formula & space group & system & method & remark & result & experiment \\
\hline
Ag$_{5}$Pd$_{5}$Sn$_{2}$ & Pmma, no. 51 & SL with (m, n) = (2, 2) & DFT-PBEsol & - & reflectance at 589 nm 61.70 %; refractive index at 589 nm 2.095; 589 nm extinction coefficient 3.507; refractive index at 193 nm 1.263; 193 nm extinction coefficient 1.609 & - \\
La2RhSe & Cmcm & - & r²SCAN+rVV10 & - & atomic volume 26 A^3/atom & - \\
La2NiTiO6 & P21/c & at 300 K & r²SCAN+U & - & percentage ratio of third-order to harmonic forces under classical thermal sampling 14; four-phonon share of heat-carrying phonon scattering in per cent 5; percent of lattice heat conduction due to interband phonon tunneling 11 & - \\
Ba$_{2}$GeN & Pnma, no. 62 & - & r²SCAN+rVV10 & - & modulus of rigidity (G) 21.8 GPa; Young's modulus 55.1 GPa; Poisson's ratio ν 0.27; crystallographic density D$_{x}$ 5.45 g/cm³; modulus of hydrostatic compression 37.4 GPa; elastic anisotropy index Aᵁ 0.73 & - \\
K$_{2}$Mn$_{3}$Cl$_{8}$ & C2/m, no. 12 & for T = 300 K & r²SCAN+U+rVV10 & - & a-axis phonon thermal conductivity κ$_{ph}$ 1.1 W/mK; κ$_{ph}$ ∥ b 1.2 W/mK; lattice thermal conductivity along the c axis 1.5 W/mK & - \\
Zr$_{2}$TiFe$_{3}$ & R-3m, no. 166 & - & DFT-PBEsol & - & atomic volume 15 A^3/atom & - \\
SrPd$_{5}$Sn$_{2}$ & Immm, no. 71 & - & DFT-r2SCAN & - & elastic tensor component C$_{11}$ 118 GPa; elastic tensor component C$_{12}$ 82.6 GPa; elastic tensor component C$_{13}$ 74.2 GPa; elastic tensor component C$_{22}$ 160 GPa; elastic tensor component C$_{23}$ 103 GPa; elastic tensor component C$_{33}$ 141 GPa & - \\
YZnInTe$_{3}$ & P2$_{1}$/m, no. 11 & - & r²SCAN+rVV10 shifted to the HSE06 gap & - & long-wavelength refractive index 3.10; high-frequency relative permittivity 9.59; refractive index at 589 nm 3.63; birefringence Δn at long wavelengths 0.064; refractive-index anisotropy at 589 nm 0.081; direct optical absorption onset E$_{onset}$ at 1 μm⁻¹ 1.46 eV & - \\
Al$_8$Fe$_4$Er(100) & I4/mmm & terminated by Al over Al and 4 Fe and, on the other side, terminated by ErAl$_4$ over Al & DFT-r2SCAN & - & average surface energy 1.67 J/m^2; average isotropic surface stress (positive = tensile) 1.3 N/m & - \\
C18H36F6N4NiO6S4 & P-1 & - & r²SCAN+rVV10 & - & electron effective mass m$_{n}$* (density of states) 13 m0; effective density of states in the conduction band at room temperature 1.2e+21 cm⁻³; CB1–CB2 separation 2.44 eV; valence-band density-of-states effective mass 17 m0; effective density of states in the valence band at room temperature 1.8e+21 cm⁻³; valence-band separation E$_{v1}$ − E$_{v2}$ 0.23 eV & - \\
Sc$_{6}$RuSe$_{2}$ & P-62m, no. 189 & pressurized to 6 GPa & r²SCAN+rVV10 & - & mean density of states in a window of roughly ±0.2 eV centred on E$_{F}$ 0.863 states/eV per atom & - \\
AlBS$_{3}$ & Cmc2$_{1}$, no. 36 & - & r²SCAN+rVV10 & - & calculated minimum vertical gap between the valence and conduction bands 2.54 eV & - \\
YAsO$_{3}$ & P2$_{1}$/m, no. 11 & - & DFT-r2SCAN & - & effective hole mass parallel to a 0.56 m0; hole effective mass perpendicular to the ab plane 2.9 m0; effective hole mass parallel to b 7.0 m0 & - \\
SrS3 & P-421m & electrons & HSE06+SOC & - & Seebeck coefficient (1e+18 cm⁻³ doping, 900 K) -705 μV K⁻¹; Seebeck coefficient (1e+19 cm⁻³ doping, 900 K) -507 μV K⁻¹; Seebeck coefficient (1e+20 cm⁻³ doping, 900 K) -315 μV K⁻¹; Seebeck coefficient (1e+21 cm⁻³ doping, 900 K) -152 μV K⁻¹ & - \\
YMg6Hf & Cmmm & - & DFT-r2SCAN & - & abs. cross section per particle volume (small sphere in water, 400–700 nm) 19 μm²/μm³; abs. cross section per particle volume (small sphere in water, 700–1350 nm) 5.3 μm²/μm³ & - \\
Zr3Zn5 & Amm2 & - & DFT-r2SCAN & - & ε$_{2}$ at 3 eV excluding the intraband (Drude) term 17; ε$_{2}$ at 5 eV excluding the intraband (Drude) term 7.9 & - \\
CuGaTeSe & I212121 & holes & r²SCAN+SOC & The undoped crystal's own electrons and holes change the coefficient by 10 μV/K or more up to 10¹⁸ per cm³ at 600 K and up to 10¹⁹ at 900 K, and the second set's often at heavier doping and lower temperature too. Those values, of which some even have their sign reversed, hang on the gap, and on giving electrons and holes the same relaxation time. r2SCAN usually makes a gap too narrow. HSE06 gives these bands a gap of 1.09 eV & Seebeck coefficient (1e+18 cm⁻³ doping, 600 K) 502 μV K⁻¹; Seebeck coefficient (1e+19 cm⁻³ doping, 600 K) 382 μV K⁻¹; Seebeck coefficient (1e+20 cm⁻³ doping, 600 K) 204 μV K⁻¹; Seebeck coefficient (1e+21 cm⁻³ doping, 600 K) 94 μV K⁻¹ & - \\
α-NiS & P63/mmc & - & PBE0 & - & m$_{spin}$(Ni) 1.48 μ_B & ordered moment = 1.7 μB (nickel arsenide structure, for Ni, low-temperature antiferromagnetic phase) \\
Ca$_{2}$Pt$_{4}$Ga$_{3}$Bi & P-4m2, no. 115 & - & DFT-r2SCAN & - & color coordinate L* 83; CIELAB a* (+ red, − green) -1; colour coordinate b* 12; chroma in the CIE L*a*b* colour space 12 & - \\
AgHg2InSe4 & P1 & - & PBE0 & doubtful: it includes the strain energy of another functional's geometry & relative energy vs. I-42m ordering 7.225 meV per atom & - \\
Al2S3 & Cmc21 & - & r²SCAN and r²SCAN+rVV10 & - & ε(0) 9 & - \\
ZnBeTe$_{2}$ & Pmn2$_{1}$, no. 31 & Li at the Be position, under the most favorable growth conditions for the defect & r²SCAN+rVV10 with HSE06 band edges & - & E$_{form}$ at the VBM (q = 0) 1.00 eV; E$_{form}$ at the VBM (q = -1) 1.06 eV & - \\
NbW2Si6 & C222 & - & DFT-PBEsol & - & minimum optical phonon frequency ω$_{min}$ at the Γ point (imaginary modes negative) 148.8 cm-1 & - \\
Ba2Ni & P42/mnm & - & DFT-r2SCAN & - & color coordinate L* 79; CIELAB a* (+ red, − green) 1; colour coordinate b* 3; chroma in the CIE L*a*b* colour space 3 & - \\
Tm5Ir3 & P63/mcm & - & DFT-r2SCAN & - & elastic tensor component C$_{11}$ 154 GPa; elastic tensor component C$_{12}$ 88.8 GPa; elastic tensor component C$_{13}$ 71.8 GPa; elastic tensor component C$_{33}$ 136 GPa; elastic tensor component C$_{44}$ 31.7 GPa & - \\
C$_{2}$H$_{2}$N$_{6}$ & P2$_{1}$/c, no. 14 & - & r²SCAN+rVV10 & - & shortest H–N distance 1.03 Å; N–N nearest-neighbor distance 1.32 Å; shortest C–N distance 1.35 Å & - \\
FeRuSi$_{2}$ & P4/mmm, no. 123 & - & DFT-r2SCAN & - & average Bader charge of Fe -0.36 e; average Bader charge of Ru -0.86 e; average Bader charge of Si 0.61 e & - \\
HfZr$_{2}$Ni$_{4}$Sb$_{4}$ & I-42m, no. 121 & - & r²SCAN shifted to the HSE06 gap & - & long-wavelength refractive index 4.09; high-frequency relative permittivity 16.7; refractive index at 589 nm 5.32; birefringence Δn at long wavelengths 0.018; refractive-index anisotropy at 589 nm 0.653; direct optical absorption onset E$_{onset}$ at 1 μm⁻¹ 1.46 eV & - \\
CaMgIn$_{2}$ & P4/mmm, no. 123 & - & DFT-r2SCAN & - & abs. cross section per particle volume (small sphere in water, 400–700 nm) 17 μm²/μm³; abs. cross section per particle volume (small sphere in water, 700–1350 nm) 2.3 μm²/μm³ & - \\
(100) HfTiPd$_{2}$ surface & I4/mmm, no. 139 & - & DFT-r2SCAN & - & surface formation energy 1.8 J/m^2 & - \\
Cu$_{2}$CdGeS$_{4}$(010) with a TiSi(001) overlayer & - & - & r²SCAN+rVV10 & - & closest atomic contact across the interface 2.28 Å; interface dipole Δ -1.12 eV & - \\
Rb5AtCl4 & C2/m & - & r²SCAN+rVV10 shifted to the HSE06 gap & - & direct optical absorption onset E$_{onset}$ at 1 μm⁻¹ 4.92 eV; calculated offset of the absorption onset above the band gap 0.52 eV; direct optical absorption onset E$_{onset}$ at 10 μm⁻¹ 6.03 eV; 589 nm absorption coefficient due to k-conserving transitions 0.00 per μm; maximum theoretical PV efficiency for a 0.5-micrometer-thick absorber (direct absorption only) 0.0 % & - \\